Computed values

Cd3Se2Br2 (No. 115)
functional: r2SCAN
r2SCAN electronic dielectric constant: 4.76